First-principles data

Q: What does DFT-r2SCAN give for Th7In9 (Amm2) (remark: the magnetic order is undecided)?
A: The net magnetic moment μ is 0.00 μB/atom.

Q: What does r2SCAN+U+rVV10 give for LiMnTiBr6 (P312) (remark: the magnetic order is undecided)?
A: The net magnetic moment μ is 0.00 μB/atom.